Calculated properties

| formula | symmetry | functional | remark | bulk elastic modulus [GPa] |
|---|---|---|---|---|
| Br2 Cl1 F4 I1 K4 | No. 38 | PBEsol | - | 20 |
| B2 Fe3 O6 | No. 58 | r2SCAN+U | - | 144 |
| F6 Ni1 Pt1 | No. 149 | PET-OMat-S (machine-learned potential) | - | 68 |
| Y5Ni3 | Cmcm | r2SCAN | - | 52 |
| B7 P1 Sb6 | No. 119 | SevenNet-0 (machine-learned potential) | - | 117 |
| Co2 Ga3 Hf4 Mn3 | No. 12 | r2SCAN | - | 116 |
| Ga1 Te1 Y2 | No. 194 | r2SCAN+rVV10 | - | 61 |
| spurrite (Ca5Si2O8(CO3)) | - | r2SCAN | - | 84 |
| Ba2 Bi4 In2 Sr1 | No. 12 | r2SCAN+rVV10 | - | 30 |
| Co4 Ga3 Ta1 | No. 139 | r2SCAN | - | 199 |
| Zr4GeN2 | Cmcm | r2SCAN | - | 182 |
| I1 K1 Mg4 Te4 | No. 198 | r2SCAN+rVV10 | - | 27 |
| Ag1 O2 Y2 | No. 139 | r2SCAN | - | 83 |
| yttrium metaphosphate | No. 11 | r2SCAN | - | 56 |
| Co3 Ni1 Ti4 | No. 166 | r2SCAN | - | 159 |
| Al1 Co2 Ga3 Hf4 Ir4 Ni2 | No. 42 | MACE-MPA-0 (machine-learned potential) | doubtful: it relaxed to a cell whose proportions differ from the given one's by over 8% | 198 |
| Y4ZnPSe2 | P2/m | r2SCAN | - | 74 |
| MgMnTe2 | P-4m2 | r2SCAN+rVV10 | - | 40 |
| Ag4 Eu1 Mg2 Sr5 | No. 139 | SevenNet-l3i5 (machine-learned potential) | - | 24 |
| Tl2U2O7 | Imma | r2SCAN | - | 81 |
| As1 Ba1 Hg1 K1 | No. 216 | PBEsol | - | 30 |
| C12H14FeN4O6 | No. 2 | r2SCAN+rVV10 | - | 18 |
| Co1 Ni1 Zr2 | No. 2 | r2SCAN | - | 147 |
| Au3 La1 Pd2 | No. 191 | r2SCAN | - | 132 |